Q: What does r2SCAN give for Cs2NiBr6 [Fm-3m]?
A: The unit cell volume is 1217 Å³, the number of atoms in the cell is 36 and the volume per atom is 33.81 Å³.

Task: estimate the PBE result for Pr3Co5Ga [Imma].
Answer: cell volume V 673.2 Å³ and number of atoms in the cell 36

Q: What does r2SCAN give for Ca6Ni7 [R-3m]?
A: The volume of the conventional unit cell (hexagonal axes, 39 atoms) is 734.0 Å³ and the volume per atom is 18.82 Å³.

Q: What does PBEsol give for RuRh4Ga5 [P4/mmm]?
A: The unit-cell volume is 134.0 Å³, the number of atoms in the cell is 10 and the volume per atom is 13.40 Å³.

Task: estimate the r²SCAN+rVV10 result for Hf2PdN [R-3m].
Answer: unit-cell volume (hexagonal axes) 180.1 Å³ and number of formula units Z 3

Q: What does vdW-DF2 give for CuC4N2H4Cl2 [C2/m]?
A: The volume of the conventional unit cell is 321.4 Å³, the number of atoms in the cell is 26 and the volume per atom is 12.36 Å³.

Task: estimate the PBE result for ZnSnSb2 [P-4m2].
Answer: unit-cell volume 130.7 Å³, number of atoms in the cell 4 and volume per atom 32.68 Å³

Task: estimate the r2SCAN result for Sm2Te3 [Pnma].
Answer: volume of the conventional unit cell (20 atoms) 639.4 Å³

Task: estimate the r2SCAN result for SrMnTeO6 [P312].
Answer: volume of the conventional unit cell 121.1 Å³ and number of formula units Z 1

Task: estimate the r2SCAN result for IrPdNi2Si2Ge2 [Pm].
Answer: unit cell volume 111.7 Å³, number of atoms in the cell 8 and volume per atom 13.96 Å³

Q: What does r2SCAN give for In2W2O5 [P21/c]?
A: The unit cell volume is 532.4 Å³, the number of atoms in the cell is 36 and the volume per atom is 14.79 Å³.

Task: estimate the r2SCAN result for Hf5MoCu2 [I4/mmm].
Answer: unit-cell volume (Z = 2) 295.2 Å³